Compound, Symmetry, Case, Functional, Remark, Binding energy of a single interstitial Mg atom [eV], Voltage on addition of one Mg atom [V], Relaxation volume of one Mg interstitial [Å^3]
Ga2BiP, I-42d, interstitial magnesium atom, r²SCAN, with one Ga atom pushed out of its site, -1.31, -0.65, 26.5